Task: estimate the r2SCAN+rVV10 result for H1 Rb1 Te1 (No. 160).
Answer: unit cell volume (hexagonal axes) 301.5 Å³, number of atoms in the cell 9 and volume per atom 33.50 Å³

Task: estimate the r2SCAN result for Al1 As2 Cd1 In1 S2 Zn1 (No. 4).
Answer: cell volume 381.4 Å³ and number of atoms in the cell 16

Q: What does r2SCAN give for B5 Cd1 O10 Rb3 (No. 14)?
A: The volume of the conventional unit cell is 1145 Å³, the number of formula units Z is 4 and the volume per atom is 15.06 Å³.

Q: What does r2SCAN give for the barium strontium hafnium sulfide BaSrHfS4 (No. 65)?
A: The volume of the unit cell is 748.9 Å³, the number of formula units Z is 4 and the volume per atom is 26.75 Å³.